CaCu3Ga2O12Ru2 (space group C2/m) by r²SCAN+U -> magnetisation 0.17 T
Ga2Ru3Zn (space group P4/mmm) by DFT (PBEsol) -> volume 13.3 Å³ per atom
C9H16O4 (space group P-1) by HSE06 hybrid DFT -> calculated band gap 5.66 eV
Al8Ir2Mo (space group Immm) by r2SCAN meta-GGA -> bulk modulus 160 GPa
vacancy-ordered double perovskite Br6Cs2Sn by DFT (PBEsol) (remark: doubtful) -> mean electronic relative permittivity 3.640, long-wavelength refractive index (mean over directions) 1.908
ordered Ba0.5Sr0.5Zn2 (space group Imm2) by r2SCAN meta-GGA -> interband ε2 (3 eV) 9.6, interband ε2 (5 eV) 3.5
Sb2AsP (space group Pm) by r²SCAN+rVV10 -> resistivity times mean free path along worst axis 88.2 ×10⁻¹⁶ Ω m²
Fe2P2O7 (space group P-1) by HSE06 hybrid DFT -> calculated band gap 4.21 eV